crystal, symmetry, functional, average DOS within approximately ±0.4 eV of the Fermi level [states/eV per atom]
Sn₂Ag₂Ba, I4/mmm, DFT-HSE06, 0.334